NbV₂C₂ (R3̄m) by r2SCAN -> ΔE_hull 64 meV atom⁻¹, cohesion energy 6.77 eV per atom, DOS at the Fermi level 0.49 per eV per atom, unrenormalised electronic heat capacity coefficient 5.75 mJ/(mol K²), crystal density 6.53 g/cm^3
Ra₂OsO₄ (I4/mmm) by r2SCAN -> ΔE_hull 70 meV atom⁻¹, cohesion energy 5.29 eV per atom, DOS at the Fermi level 0.21 per eV per atom, unrenormalised electronic heat capacity coefficient 3.50 mJ/(mol K²), crystal density 10.23 g/cm^3, SOC-corrected formation energy -2.097 eV per atom
Hf₂Se₃ (C2/m) by r2SCAN -> ΔE_hull 37 meV atom⁻¹, cohesion energy 5.49 eV per atom, DOS at the Fermi level 0.43 per eV per atom, unrenormalised electronic heat capacity coefficient 5.05 mJ/(mol K²), crystal density 8.77 g/cm^3, SOC-corrected formation energy -1.423 eV per atom
La₂CoNiGe₄ (Amm2) by r2SCAN -> ΔE_hull 0.0 meV atom⁻¹, cohesion energy 4.83 eV per atom, DOS at the Fermi level 0.33 per eV per atom, unrenormalised electronic heat capacity coefficient 6.24 mJ/(mol K²), crystal density 7.35 g/cm^3
La2IrPdZn (P4/nmm) by r2SCAN -> ΔE_hull 55 meV atom⁻¹, cohesion energy 4.82 eV per atom, DOS at the Fermi level 0.46 per eV per atom, unrenormalised electronic heat capacity coefficient 5.45 mJ/(mol K²), crystal density 8.87 g/cm^3, SOC-corrected formation energy -0.680 eV per atom
Sr8Ru3N8 (C2/m) by r2SCAN -> ΔE_hull 10 meV atom⁻¹, cohesion energy 4.46 eV per atom, DOS at the Fermi level 0.50 per eV per atom, unrenormalised electronic heat capacity coefficient 22.4 mJ/(mol K²), crystal density 5.04 g/cm^3
Zr₂BiP (P6₃/mmc) by r2SCAN -> ΔE_hull 0.0 meV atom⁻¹, cohesion energy 5.38 eV per atom, DOS at the Fermi level 0.26 per eV per atom, unrenormalised electronic heat capacity coefficient 2.44 mJ/(mol K²), crystal density 7.97 g/cm^3, SOC-corrected formation energy -1.110 eV per atom
Y₄Se₃S₂ (C2/m) by r2SCAN+rVV10 -> ΔE_hull 36 meV atom⁻¹, cohesion energy 5.74 eV per atom, DOS at the Fermi level 0.34 per eV per atom, unrenormalised electronic heat capacity coefficient 7.29 mJ/(mol K²), crystal density 4.80 g/cm^3
MgRh₆Si₄ (P6̄m2) by r2SCAN -> ΔE_hull 0.0 meV atom⁻¹, cohesion energy 5.67 eV per atom, DOS at the Fermi level 0.33 per eV per atom, unrenormalised electronic heat capacity coefficient 8.6 mJ/(mol K²), crystal density 8.12 g/cm^3
Co₄MnS₈ (C2/m) by r2SCAN -> ΔE_hull 57 meV atom⁻¹, cohesion energy 4.05 eV per atom, DOS at the Fermi level 0.37 per eV per atom, unrenormalised electronic heat capacity coefficient 11.4 mJ/(mol K²), crystal density 4.48 g/cm^3
PdVSe₄ (Cm) by r2SCAN+rVV10 -> ΔE_hull 51 meV atom⁻¹, cohesion energy 3.90 eV per atom, DOS at the Fermi level 0.15 per eV per atom, unrenormalised electronic heat capacity coefficient 2.04 mJ/(mol K²), crystal density 6.14 g/cm^3
TiCuZnSn (Pmmm) by r2SCAN -> ΔE_hull 45 meV atom⁻¹, cohesion energy 3.52 eV per atom, DOS at the Fermi level 0.40 per eV per atom, unrenormalised electronic heat capacity coefficient 3.76 mJ/(mol K²), crystal density 7.72 g/cm^3, SOC-corrected formation energy -0.194 eV per atom
MgRh₂Sb (I4/mmm) by r2SCAN -> ΔE_hull 45 meV atom⁻¹, cohesion energy 4.35 eV per atom, DOS at the Fermi level 0.34 per eV per atom, unrenormalised electronic heat capacity coefficient 3.16 mJ/(mol K²), crystal density 9.34 g/cm^3, SOC-corrected formation energy -0.556 eV per atom
Ti5NbSn2 (I4/mmm) by r2SCAN -> ΔE_hull 82 meV atom⁻¹, cohesion energy 4.82 eV per atom, DOS at the Fermi level 0.75 per eV per atom, unrenormalised electronic heat capacity coefficient 14.24 mJ/(mol K²), crystal density 6.50 g/cm^3, SOC-corrected formation energy -0.269 eV per atom
MgGa₃Al (Cmce) by r2SCAN -> ΔE_hull 112 meV atom⁻¹, cohesion energy 2.75 eV per atom, DOS at the Fermi level 0.31 per eV per atom, unrenormalised electronic heat capacity coefficient 3.70 mJ/(mol K²), crystal density 4.72 g/cm^3
Nb₁₀C₇ (C2/m) by r2SCAN -> ΔE_hull 48 meV atom⁻¹, cohesion energy 7.53 eV per atom, DOS at the Fermi level 0.34 per eV per atom, unrenormalised electronic heat capacity coefficient 13.6 mJ/(mol K²), crystal density 7.60 g/cm^3
RbK₂Cu₂F₇ (I4/mmm) by r2SCAN -> ΔE_hull 27 meV atom⁻¹, cohesion energy 3.82 eV per atom, DOS at the Fermi level 0.16 per eV per atom, unrenormalised electronic heat capacity coefficient 4.6 mJ/(mol K²), crystal density 4.04 g/cm^3
Cu₃Nb₁₄S₂₄ (P1) by r2SCAN -> ΔE_hull 1 meV atom⁻¹, cohesion energy 5.44 eV per atom, DOS at the Fermi level 0.28 per eV per atom, unrenormalised electronic heat capacity coefficient 27.5 mJ/(mol K²), crystal density 5.01 g/cm^3
Sc₇Au₂Te₂ (Imm2) by r2SCAN -> ΔE_hull 27 meV atom⁻¹, cohesion energy 4.46 eV per atom, DOS at the Fermi level 0.79 per eV per atom, unrenormalised electronic heat capacity coefficient 20.4 mJ/(mol K²), crystal density 6.31 g/cm^3, SOC-corrected formation energy -0.879 eV per atom
Ba₄LuMn₃O₁₂ (R3̄m) by r2SCAN+U -> ΔE_hull 1 meV atom⁻¹, DOS at the Fermi level 0.51 per eV per atom, unrenormalised electronic heat capacity coefficient 24.2 mJ/(mol K²), crystal density 6.57 g/cm^3
Mn₅Ga₃ (Cmmm) by r2SCAN -> ΔE_hull 25 meV atom⁻¹, cohesion energy 3.26 eV per atom, DOS at the Fermi level 0.58 per eV per atom, unrenormalised electronic heat capacity coefficient 10.96 mJ/(mol K²), crystal density 7.10 g/cm^3
Ca₄Zn (P4̄2₁c) by r2SCAN -> ΔE_hull 37 meV atom⁻¹, cohesion energy 2.03 eV per atom, DOS at the Fermi level 0.77 per eV per atom, unrenormalised electronic heat capacity coefficient 9.10 mJ/(mol K²), crystal density 2.09 g/cm^3
Ca₃PtAl₃Sn₂ (P6̄2m) by r2SCAN -> ΔE_hull 82 meV atom⁻¹, cohesion energy 3.98 eV per atom, DOS at the Fermi level 0.30 per eV per atom, unrenormalised electronic heat capacity coefficient 6.39 mJ/(mol K²), crystal density 5.20 g/cm^3, SOC-corrected formation energy -0.730 eV per atom
Na2Cr2As2H (I4/mmm) by r2SCAN -> ΔE_hull 0.0 meV atom⁻¹, cohesion energy 2.96 eV per atom, DOS at the Fermi level 0.11 per eV per atom, unrenormalised electronic heat capacity coefficient 1.75 mJ/(mol K²), crystal density 4.30 g/cm^3